1. AsCdGaS in R3m, No. 160: DFT-LDA lowest zone-center optical phonon frequency (negative if imaginary) 50.11 cm-1
2. CrMgSe₂ in P4/mmm, No. 123: r2SCAN meta-GGA Cr 3d orbital occupancy per atom 4.8, band center ε_3d − E_F of occupied Cr states -1.99 eV, Se 4p orbital occupancy per atom 5.1, band center ε_4p − E_F of occupied Se states -3.81 eV
3. CaO₆TeZr in P3̄1c, No. 163, electron carriers: HSE06 + spin-orbit coupling thermopower at 300 K for a doping level of 1e+18 cm⁻³ -526 μV K⁻¹, thermopower at 300 K for a doping level of 1e+19 cm⁻³ -332 μV K⁻¹, thermopower at 300 K for a doping level of 1e+20 cm⁻³ -167 μV K⁻¹, thermopower at 300 K for a doping level of 1e+21 cm⁻³ -42 μV K⁻¹
4. Cu₂GeS₂Se₂Zn in Pmn2₁, No. 31: r2SCAN meta-GGA copper electric field gradient (V_zz) 2.20 ×10²¹ V/m², Cu quadrupolar asymmetry parameter η_Q 0.85, modulus of the copper nuclear quadrupole coupling e²Qq/h 11.7 MHz, highest Cu NQR frequency 6.50 MHz, zinc electric field gradient (V_zz) -1.23 ×10²¹ V/m², Zn quadrupolar asymmetry parameter η_Q 0.25
5. CuHfIr in Cmcm, No. 63, +0.8% biaxial strain parallel to (010): DFT (PBEsol) V/N 16 Å³/atom
6. Al₃As₄Ga₃Sb₂ in Cm, No. 8: HSE06 hybrid DFT calculated band-gap energy 0.7 eV
7. amorphous As34Si11Se35.2Te19.8: a learned potential mass density ρ_m 4.225 g/cm3, total atom concentration 31.169 atoms/nm³, average coordination number Z 2.585
8. Al₅MgNi in P4/mmm, No. 123: r2SCAN meta-GGA modulus of the nickel nuclear quadrupole coupling e²Qq/h 2.98 MHz, highest Ni NQR frequency 1.49 MHz
9. BrCl₃Cs₂Hg in Immm, No. 71: r²SCAN + spin-orbit coupling spin-orbit-induced spin splitting in the valence band 0.00 meV, valence-band linear Rashba/Dresselhaus spin-splitting coefficient 0.00 eV Å, conduction band spin-splitting energy 0.00 meV, conduction-band spin-splitting coefficient α 0.00 eV Å
10. Co₂Ga₂Sr in I4/mmm, No. 139: r2SCAN meta-GGA density of states at the Fermi level 0.089 per eV per atom
11. Co₃Rb₂S₄ in Ibam, No. 72: r2SCAN meta-GGA electron effective mass m* 3.20 m0
12. CuKSe₃Y in P2₁/m, No. 11: r²SCAN+rVV10 abs. cross section per particle volume (small sphere in water, 400–700 nm) 4.5 μm²/μm³, abs. cross section per particle volume (small sphere in water, 700–1350 nm) 10 μm²/μm³
13. Ga₃Sr in P6₃/mmc, No. 194: r2SCAN meta-GGA unscreened free-electron (Drude) plasma energy 5.09 eV, minimum principal-axis bare plasma energy ħω_p,min 3.68 eV, lowest plasmon frequency 12.23 eV, localized surface plasmon resonance quality factor −ε_1/ε_2 at 633 nm 0.17, total solar absorptance of an opaque surface 38 %
14. CuLa₂Pd₂ in Immm, No. 71: r2SCAN meta-GGA density of states at the Fermi level 0.75 per eV per atom
15. Ag₂AlScTe₄ in I4̄, No. 82: r²SCAN+rVV10 average on-site harmonic force constant for silver 49 N/m, average on-site harmonic force constant for scandium 130 N/m, average on-site harmonic force constant for aluminum 131 N/m, average on-site harmonic force constant for tellurium 109 N/m
16. AlMn₂V in Fm3̄m, No. 225: r²SCAN + spin-orbit coupling m_orb(Mn) for M ∥ a 0.005 μ_B, m_orb(V) for M ∥ a -0.020 μ_B, m_orb(Al) for M ∥ a 0.002 μ_B
17. Cd₂CuGaS₄ in I4̄2m, No. 121: HISS HISS-predicted energy gap 2.43 eV, calculated excess of the smallest direct bandgap over the fundamental bandgap at the HISS level 0.00 eV
18. AuHfZn₂ in P4/mmm, No. 123: r2SCAN meta-GGA Hf quadrupolar asymmetry parameter η_Q 0.00, zinc electric field gradient (V_zz) 4.09 ×10²¹ V/m², Zn quadrupolar asymmetry parameter η_Q 0.01
19. AsS₆Sb₃, I_S defect (site 4 of 6) in a sheet, 1 of 18 replaced: DFT (PBEsol) lattice parameter a 3.767 Å, b lattice parameter 10.45 Å, thickness d from the bottommost to the topmost atom 5.071 Å, average nearest-neighbor distance at the doped site 3.093 Å, change in the in-plane area per atom 5.726 %
20. α-FASI in Amm2, No. 38: r²SCAN+rVV10 net spin moment 0.0 μB per atom
21. Rh₁₆Si₇Zr₆ in Fm3̄m, No. 225: r2SCAN meta-GGA stiffness coefficient c11 369 GPa, stiffness coefficient c12 157 GPa, stiffness coefficient c44 79.6 GPa
22. KI (100)/CaPtO₃ (110) heterojunction: r²SCAN+rVV10 with HSE06 band edges ΔE_v (KI relative to CaPtO₃) -0.0354 eV, ΔE_c (KI relative to CaPtO₃) 1.57 eV
23. ordered VW₀.₅Mo₀.₅ in F4̄3m, No. 216: r2SCAN meta-GGA abs. cross section per particle volume (small sphere in water, 400–700 nm) 11 μm²/μm³, abs. cross section per particle volume (small sphere in water, 700–1350 nm) 4.4 μm²/μm³
24. Ba₅F₂HfN₄ in Amm2, No. 38: r²SCAN shifted to the HSE06 gap static refractive index n(0) 2.31, high-frequency dielectric constant ε_∞ 5.32, refractive index at a wavelength of 589 nm 2.55, optical anisotropy Δn in the long-wavelength limit 0.071, optical anisotropy Δn (589 nm) 0.251, E_onset (direct absorption, α = 1/μm) 2.11 eV